According to r2SCAN+rVV10, BaP2 (P21/c) has an E_form of -1.0 eV/atom.

At the r2SCAN+rVV10 level, MgScTi2O6 (R3) shows an E_form of -3.4 eV/atom.

According to GGA-PBE, Cr2TeO6 (P42/mnm) has an E_form of -1.5 eV/atom.

According to r2SCAN+U, Ni2Fe3F12 (C2/m) has an E_form of -2.4 eV/atom.

According to GGA-PBE, CaCu2Sb2 (P-3m1) has an E_form of -0.3 eV/atom.

At the r²SCAN level, CdGaAsS (R3m) shows an E_form of -0.6 eV/atom.

According to GGA-PBEsol, kappa-Al2O3 has an E_form of -3.1 eV/atom. In experiments on it, the formation enthalpy is -1666.5 kJ/mol (κ, 298 K).

According to r²SCAN, SrRh2Pb (Fm-3m) has an E_form of -0.2 eV/atom.

At the GGA-PBEsol level, Zr6CoAl2 (P-62m) shows an E_form of -0.4 eV/atom.

According to r2SCAN+rVV10, Y3CuCl3 (Pm-3m) has an E_form of -1.6 eV/atom.

At the r2SCAN+rVV10 level, KZnC3Sb (P-3m1) shows an E_form of -0.2 eV/atom.

At the r2SCAN+rVV10 level, NbIO6 (R-3) shows an E_form of -1.4 eV/atom.